Computed values

Calculations on CsB7O10(OH)2 in C2/c with DFT (r2SCAN) yield an elastic constant C46 of -1.0 GPa.
With DFT (r2SCAN), we obtain for Cu4Au3Zn2 in P-1 an elastic constant C44 of 30.1 GPa, an elastic constant C55 of 26.8 GPa, an elastic constant C66 of 45.6 GPa, an elastic constant C14 of 3.7 GPa, an elastic constant C15 of -19.2 GPa and an elastic constant C16 of 2.1 GPa.
With DFT (r2SCAN), we obtain for Hf₄Mn in I4/m an elastic constant C11 of 176 GPa, an elastic constant C12 of 98.0 GPa, an elastic constant C13 of 71.3 GPa, an elastic constant C33 of 251 GPa, an elastic constant C44 of 48.8 GPa and an elastic constant C66 of 55.9 GPa.
Calculations on Ge₂Ir₂NbV in Pm with DFT (r2SCAN) yield an elastic constant C46 of -0.4 GPa.
With DFT (r2SCAN), we obtain for BaMg5Al2 in Immm an elastic constant C11 of 63.6 GPa, an elastic constant C12 of 19.4 GPa, an elastic constant C13 of 25.1 GPa, an elastic constant C22 of 84.5 GPa, an elastic constant C23 of 12.2 GPa and an elastic constant C33 of 74.2 GPa.
With DFT (r2SCAN), we obtain for lithium indium diphosphate (LiInP₂O₇) in P2₁ an elastic constant C11 of 115 GPa, an elastic constant C12 of 39.3 GPa, an elastic constant C13 of 46.7 GPa, an elastic constant C22 of 112 GPa, an elastic constant C23 of 50.0 GPa and an elastic constant C33 of 117 GPa.
With DFT (r2SCAN), we obtain for La2RuRh3Sb4 in P-4m2 an elastic constant C11 of 180 GPa, an elastic constant C12 of 88.0 GPa, an elastic constant C13 of 105 GPa, an elastic constant C33 of 180 GPa, an elastic constant C44 of 52.1 GPa and an elastic constant C66 of 51.0 GPa.
Calculations on ordered Mg₀.₂₅Zn₀.₇₅O in Pmn2₁ with DFT (r2SCAN) yield an elastic constant C44 of 41.6 GPa, an elastic constant C55 of 41.7 GPa and an elastic constant C66 of 42.6 GPa.